{"formula": "In2GaAs3", "sg": "I-4m2, #119", "xc": "r²SCAN+rVV10", "isochoric heat capacity (50 K) [J/(mol K)]": 50.4, "isochoric heat capacity (100 K) [J/(mol K)]": 97.8, "isochoric heat capacity (200 K) [J/(mol K)]": 132.0, "isochoric heat capacity (298 K) [J/(mol K)]": 141.6, "isochoric heat capacity (600 K) [J/(mol K)]": 147.6, "isochoric heat capacity (1000 K) [J/(mol K)]": 148.8}
{"formula": "CuGaTeSe", "sg": "I212121", "xc": "r²SCAN+rVV10", "isochoric heat capacity (50 K) [J/(mol K)]": 36.8, "isochoric heat capacity (100 K) [J/(mol K)]": 69.2, "isochoric heat capacity (200 K) [J/(mol K)]": 90.0, "isochoric heat capacity (298 K) [J/(mol K)]": 95.2, "isochoric heat capacity (600 K) [J/(mol K)]": 98.4, "isochoric heat capacity (1000 K) [J/(mol K)]": 99.2}
{"formula": "CsNdS2", "sg": "P63/mmc, #194", "xc": "r²SCAN+rVV10", "isochoric heat capacity (50 K) [J/(mol K)]": 37.6, "isochoric heat capacity (100 K) [J/(mol K)]": 68.4, "isochoric heat capacity (200 K) [J/(mol K)]": 89.2, "isochoric heat capacity (298 K) [J/(mol K)]": 94.8, "isochoric heat capacity (600 K) [J/(mol K)]": 98.4, "isochoric heat capacity (1000 K) [J/(mol K)]": 99.2}
{"formula": "PtN2Se2", "sg": "C2/m", "xc": "r²SCAN+rVV10", "isochoric heat capacity (50 K) [J/(mol K)]": 47.0, "isochoric heat capacity (100 K) [J/(mol K)]": 83.5, "isochoric heat capacity (200 K) [J/(mol K)]": 106.0, "isochoric heat capacity (298 K) [J/(mol K)]": 111.5, "isochoric heat capacity (600 K) [J/(mol K)]": 116.0, "isochoric heat capacity (1000 K) [J/(mol K)]": 119.5}
{"formula": "Nd2MgSnO6", "sg": "P21/c, #14", "xc": "DFT (r2SCAN)", "isochoric heat capacity (50 K) [J/(mol K)]": 30, "isochoric heat capacity (100 K) [J/(mol K)]": 81, "isochoric heat capacity (200 K) [J/(mol K)]": 158, "isochoric heat capacity (298 K) [J/(mol K)]": 197, "isochoric heat capacity (600 K) [J/(mol K)]": 234, "isochoric heat capacity (1000 K) [J/(mol K)]": 244}
{"formula": "double perovskite Sr2CaWO6", "sg": "P21/c, #14", "xc": "DFT (r2SCAN)", "isochoric heat capacity (50 K) [J/(mol K)]": 41, "isochoric heat capacity (100 K) [J/(mol K)]": 97, "isochoric heat capacity (200 K) [J/(mol K)]": 166, "isochoric heat capacity (298 K) [J/(mol K)]": 200, "isochoric heat capacity (600 K) [J/(mol K)]": 234, "isochoric heat capacity (1000 K) [J/(mol K)]": 244}
{"formula": "InIrO4", "sg": "P21/c, #14", "xc": "DFT (r2SCAN)", "isochoric heat capacity (50 K) [J/(mol K)]": 16.8, "isochoric heat capacity (100 K) [J/(mol K)]": 45.0, "isochoric heat capacity (200 K) [J/(mol K)]": 86.4, "isochoric heat capacity (298 K) [J/(mol K)]": 111.0, "isochoric heat capacity (600 K) [J/(mol K)]": 137.4, "isochoric heat capacity (1000 K) [J/(mol K)]": 145.2}
{"formula": "Sr2CoTeO6", "sg": "P21/c, #14", "xc": "r²SCAN+U", "isochoric heat capacity (50 K) [J/(mol K)]": 37, "isochoric heat capacity (100 K) [J/(mol K)]": 95, "isochoric heat capacity (200 K) [J/(mol K)]": 165, "isochoric heat capacity (298 K) [J/(mol K)]": 199, "isochoric heat capacity (600 K) [J/(mol K)]": 234, "isochoric heat capacity (1000 K) [J/(mol K)]": 244}
{"formula": "Nb3S4", "sg": "P63/m, #176", "xc": "DFT (r2SCAN)", "isochoric heat capacity (50 K) [J/(mol K)]": 25.9, "isochoric heat capacity (100 K) [J/(mol K)]": 74.2, "isochoric heat capacity (200 K) [J/(mol K)]": 132.3, "isochoric heat capacity (298 K) [J/(mol K)]": 153.3, "isochoric heat capacity (600 K) [J/(mol K)]": 168.7, "isochoric heat capacity (1000 K) [J/(mol K)]": 172.2}
{"formula": "BaSrSiO4", "sg": "P212121, #19", "xc": "DFT (r2SCAN)", "isochoric heat capacity (50 K) [J/(mol K)]": 31.5, "isochoric heat capacity (100 K) [J/(mol K)]": 71.4, "isochoric heat capacity (200 K) [J/(mol K)]": 110.6, "isochoric heat capacity (298 K) [J/(mol K)]": 132.3, "isochoric heat capacity (600 K) [J/(mol K)]": 159.6, "isochoric heat capacity (1000 K) [J/(mol K)]": 168.7}
{"formula": "Sc4Ru7Ge6", "sg": "Im-3m", "xc": "DFT (r2SCAN)", "isochoric heat capacity (50 K) [J/(mol K)]": 99, "isochoric heat capacity (100 K) [J/(mol K)]": 258, "isochoric heat capacity (200 K) [J/(mol K)]": 369, "isochoric heat capacity (298 K) [J/(mol K)]": 398, "isochoric heat capacity (600 K) [J/(mol K)]": 416, "isochoric heat capacity (1000 K) [J/(mol K)]": 422}
{"formula": "HgIn", "sg": "R-3m", "xc": "DFT (r2SCAN)", "isochoric heat capacity (50 K) [J/(mol K)]": 38.4, "isochoric heat capacity (100 K) [J/(mol K)]": 46.4, "isochoric heat capacity (200 K) [J/(mol K)]": 49.0, "isochoric heat capacity (298 K) [J/(mol K)]": 49.4, "isochoric heat capacity (600 K) [J/(mol K)]": 49.8, "isochoric heat capacity (1000 K) [J/(mol K)]": 49.8}
{"formula": "Ba3Sc2Bi4", "sg": "C2/m", "xc": "r²SCAN+rVV10", "isochoric heat capacity (50 K) [J/(mol K)]": 135.9, "isochoric heat capacity (100 K) [J/(mol K)]": 188.1, "isochoric heat capacity (200 K) [J/(mol K)]": 213.3, "isochoric heat capacity (298 K) [J/(mol K)]": 219.6, "isochoric heat capacity (600 K) [J/(mol K)]": 223.2, "isochoric heat capacity (1000 K) [J/(mol K)]": 224.1}
{"formula": "inverse spinel magnesium orthostannate (Mg2SnO4)", "sg": "Imma, #74", "xc": "DFT (r2SCAN)", "isochoric heat capacity (50 K) [J/(mol K)]": 9.8, "isochoric heat capacity (100 K) [J/(mol K)]": 37.8, "isochoric heat capacity (200 K) [J/(mol K)]": 96.6, "isochoric heat capacity (298 K) [J/(mol K)]": 128.8, "isochoric heat capacity (600 K) [J/(mol K)]": 161.0, "isochoric heat capacity (1000 K) [J/(mol K)]": 169.4}
{"formula": "Cu3Si", "sg": "I4/mmm", "xc": "DFT (r2SCAN)", "isochoric heat capacity (50 K) [J/(mol K)]": 21.6, "isochoric heat capacity (100 K) [J/(mol K)]": 57.6, "isochoric heat capacity (200 K) [J/(mol K)]": 85.2, "isochoric heat capacity (298 K) [J/(mol K)]": 92.8, "isochoric heat capacity (600 K) [J/(mol K)]": 98.0, "isochoric heat capacity (1000 K) [J/(mol K)]": 99.2}
{"formula": "Rb2CrF6", "sg": "Fm-3m, #225", "xc": "r²SCAN+U", "isochoric heat capacity (50 K) [J/(mol K)]": 70.2, "isochoric heat capacity (100 K) [J/(mol K)]": 117.0, "isochoric heat capacity (200 K) [J/(mol K)]": 168.3, "isochoric heat capacity (298 K) [J/(mol K)]": 192.6, "isochoric heat capacity (600 K) [J/(mol K)]": 215.1, "isochoric heat capacity (1000 K) [J/(mol K)]": 220.5}